compound	symmetry	system	functional	result
Ca2 S4 Zr1(010) surface	Pbam, no. 55	top layer S, then Zr, from the bulk band edges	HSE06	valence band maximum below the vacuum level 6.6 eV
L10 CuAu	P4/mmm, no. 123	-	r2SCAN	average Bader volume of Cu 11.0 Å^3; average Bader volume of Au 18.1 Å^3